DFT results

Calculations on KLiAgCl3 (P21/m) with r2SCAN+rVV10 yield a ΔH$_{f}$ of -1.67 eV atom⁻¹.

With r2SCAN+rVV10 with HSE06 band edges, we obtain for a terbium-site vacancy (VTb) in Cs$_{3}$Tb$_{2}$DyS$_{6}$ (C2/m, monoclinic) (in the growth environment that most promotes this defect) (remark: further charges may be stable) a ΔE$_{f}$(q = -3) with the Fermi energy at the VBM of 7.66 eV.

Calculations on monoclinic ZnV$_{2}$O$_{6}$ (001) covered by orthorhombic TaNi$_{3}$ (100) with r2SCAN+rVV10 yield a closest atomic contact across the interface of 1.98 Å and an interface dipole barrier of 0.21 eV.

With r2SCAN, we obtain for Nb3IrN (Cmcm) a lightness in the CIE L*a*b* color space of 80, an a* value of 1, a CIE b* of 2 and a C*$_{ab}$ of 2.